* hexagonal SrAu₃Zn₂ in P6/mmm, No. 191: DFT-PBEsol bulk resistivity × MFP, basal plane 14.28 10⁻¹⁶ Ω m², ρ0λ along c 7.389 10⁻¹⁶ Ω m², Hill-averaged Poisson ratio 0.364, longitudinal wave speed cL in a polycrystal 3.394 km/s, aggregate shear-wave velocity VS 1.570 km/s, ΘD (elastic) 195.6 K
* CdLaSn in P63/mmc: DFT-PBEsol bulk resistivity × MFP, basal plane 27.19 10⁻¹⁶ Ω m², ρ0λ along c 13.16 10⁻¹⁶ Ω m², Hill-averaged Poisson ratio 0.253, longitudinal wave speed cL in a polycrystal 3.779 km/s, aggregate shear-wave velocity VS 2.173 km/s, ΘD (elastic) 240.5 K
* tetragonal TiRuCu in I4mm, No. 107: DFT-r2SCAN bulk resistivity × MFP, basal plane 12.97 10⁻¹⁶ Ω m², ρ0λ along c 7.713 10⁻¹⁶ Ω m²
* tetragonal NiZn₃ in I4/mmm, No. 139: DFT-r2SCAN bulk resistivity × MFP, basal plane 9.139 10⁻¹⁶ Ω m², ρ0λ along c 15.91 10⁻¹⁶ Ω m²